DFT (r2SCAN) gives Mg5Ag [P-62m] an Ag 4d orbital occupancy per atom of 9.9 and an Ag 4d-band center vs. E_F (occupied states) of -5.22 eV.
DFT (r2SCAN) gives K₂SnF₈ [C2/m] a zz component of the K electric-field-gradient tensor in its principal axis system of -1.90 ×10²¹ V/m², a potassium electric field gradient (EFG) asymmetry parameter of 0.51, a magnitude of e²qQ/h at the K site of 2.77 MHz, a position of the highest-frequency peak in the potassium NQR spectrum of 1.44 MHz, a zz component of the Sn electric-field-gradient tensor in its principal axis system of 2.71 ×10²¹ V/m² and a tin electric field gradient (EFG) asymmetry parameter of 0.68.
DFT (r2SCAN) predicts that GdMoC₂ [Pnma] has an elastic stiffness constant C44 of 113 GPa, an elastic stiffness constant C55 of 132 GPa and an elastic stiffness constant C66 of 116 GPa.
r2SCAN shifted to the HSE06 gap+SOC gives Tl₃OAt [P6₃/mmc] a long-wavelength limit of the optical refractive index n_∞ of 3.13, an electronic dielectric constant of 9.80, a n at 589 nm of 4.04, a long-wavelength birefringence of 0.375, a Δn(589 nm) of 0.751 and an E_onset (direct absorption, α = 1/μm) of 1.33 eV.
DFT (r2SCAN) predicts that Hf₂Be₂Tl [Cmmm] has a mean Hf Bader volume of 16.2 Å3, a mean Be Bader volume of 7.4 Å3 and a mean Tl Bader volume of 28.8 Å3.
DFT (r2SCAN) gives BeCdGe₂As₄ [I-4] (T/K = 300) a third-order force as a percentage of the second-order force for classical thermal displacements of 16, a percent of heat-carrying phonon scattering due to four-phonon processes of 10 and a tunnelling contribution as a percentage of thermal conductivity of 0.00.
hybrid DFT (HSE06) predicts that the (P_Te–v_Cd) defect complex in zinc blende CdTe (remark: P_Te–v_Cd can rearrange into a lower defect) has a binding energy (positive if bound) for (P_Te–v_Cd)[2-] formed from P_Te[-] + v_Cd[-] of 0.01 eV.
r2SCAN+rVV10 gives Cs₂La₂PaS₆ [C2/m] a formation energy of -2.1 eV per atom.
r2SCAN+rVV10 gives Hg₃Zn₅S₅Se₃ [P3m1] a calculated E_g (direct) of 0.154 eV.
DFT (r2SCAN) predicts that Ra₂N₂H [C2/c] has a zz component of the H electric-field-gradient tensor in its principal axis system of -0.01 ×10²¹ V/m².
GW (G0W0@r2SCAN) predicts that C₂H₁₀N₂OSe₃W [P2₁/c] has a calculated E_g (direct) of 3.900 eV.
r2SCAN+DMFT at 600 K with a fixed double counting, paramagnetic gives TaNbMn₄Sn₂ [P4/mmm] (double counting: fixed, bands: r2scan, kelvin: 600) a DMFT spectral gap in the paramagnetic state of 0.0 eV, a largest long-lived local moment along one axis in paramagnetic DMFT of 0.80 μB and a maximum instantaneous local moment along a single axis (DMFT) of 2.11 μB.
hybrid DFT (HSE06) predicts that the (11-20) surface of ZnSe [R3m] (ending in ZnSe over ZnSe, from the bulk band edges) has an E_vac − E_CBM of 3.9 eV. In the lab, ZnSe (cubic, F-43m) shows a surface electron affinity of 4.09 eV.
hybrid DFT (HSE06) predicts that RbBiMnI₆ [P312] has a calculated E_gap of 3.5 eV.
evGW@r2SCAN gives Na₄BaBi₂ [R-3m] a calculated E_g (direct) of 0.984 eV.
r2SCAN+rVV10 gives Tl₂ReBr₂Cl₄ [I4/mmm] a magnitude of e²qQ/h at the Cl site of 25.5 MHz and a position of the highest-frequency peak in the chlorine NQR spectrum of 12.8 MHz.